## GdCd₂ [Fd3̄m, #227]
GGA-PBEsol results
remark: another spin order may be lower
total magnetic moment per formula unit: 7.44 μB

## Ga₂GeTe [I4̄2d, #122]
r²SCAN results
total magnetic moment per formula unit: 0.00 μB

## K2NiF4-type Rb2MgF4 [I4/mmm]
GGA-PBE results
total magnetic moment per formula unit: 0.00 μB

## Sn₂GaAuBa₄ [Amm2, #38]
r2SCAN+rVV10 results
total magnetic moment per formula unit: 0.3 μB

## Zn3O2(CO3) [P1]
r2SCAN+rVV10 results
total magnetic moment per formula unit: 0.00 μB

## Lu2TlPb2 [I4/mmm]
r²SCAN results
total magnetic moment per formula unit: 0.00 μB

## Mn₂Li₇RbO₆ [C2/m, #12]
PBE+U results
total magnetic moment per formula unit: 0.00 μB

## K3Ir4Sb4 [I-43m]
r²SCAN results
total magnetic moment per formula unit: 0.00 μB

## Be₂Ca₃As₂S₂ [R3̄m, #166]
r2SCAN+rVV10 results
total magnetic moment per formula unit: 0.00 μB

## AgGdSiO₄ [Pnma, #62]
PBE+U results
remark: another spin order may be lower
total magnetic moment per formula unit: 7.0 μB

## perovskite TaKO₃
r²SCAN results
total magnetic moment per formula unit: 0.00 μB

## Pt₃RhIr₃Fe₂ [Cm, #8]
DFT-LDA results
remark: not the ground state
total magnetic moment per formula unit: 5.27 μB

## cubic Fe₃O₄
DFT-LDA results
total magnetic moment per formula unit: 3.98 μB

## vuorelainenite (V₂MnO₄)
vdW-DF2 results
total magnetic moment per formula unit: 1.00 μB

## CaZnSn3O8 [P63mc]
r²SCAN results
total magnetic moment per formula unit: 0.00 μB

## Cr₄MnCoSe₈ [F4̄3m, #216]
DFT-LDA results
remark: not the ground state; doubtful: the run may have ended in a false, metastable or unconverged electronic or spin state
total magnetic moment per formula unit: 0.00 μB

## Ce2Th3O9 [I-4m2]
r2SCAN+U results
total magnetic moment per formula unit: 2.00 μB

## Th₅SrSb₃ [Pm, #6]
r2SCAN+rVV10 results
total magnetic moment per formula unit: 0.23 μB

## Ti₃CTe [I4/mcm, #140]
r2SCAN+rVV10 results
total magnetic moment per formula unit: 0.00 μB

## Lu6Ge4O17 [P2/c]
r²SCAN results
total magnetic moment per formula unit: 0.00 μB

## Ta₂Si₂C₅ [P3̄m1, #164]
r²SCAN results
total magnetic moment per formula unit: 0.00 μB

## Al₃FeMn [Cmcm, #63]
GGA-PBEsol results
remark: another spin order may be lower
total magnetic moment per formula unit: 1.67 μB

## MnCsBr₃ [P6₃/mmc, #194]
r2SCAN+rVV10 results
remark: not the ground state
total magnetic moment per formula unit: 5.0 μB

## AlAc₂LuO₆ [Fm3̄m, #225]
r²SCAN results
total magnetic moment per formula unit: 0.00 μB